With BEEF-vdW against the same mixture relaxed again, we obtain for ZnBeSe2 (zinc beryllium selenide) (I-42d) (compare: mixture) a BEEF-vdW energy relative to the mixture of competing phases of 14 meV per atom.